Formula & Symmetry & Method & CIELAB lightness L* & CIELAB a* & Color parameter b* & Metric chroma C*$_{ab}$ \\
\hline
HfPd6Cu & P4/mmm & DFT (r2SCAN) & 78 & -2 & -5 & 5 \\
orthorhombic YScPdCu & Amm2 & DFT (r2SCAN) & 78 & 1 & 11 & 11 \\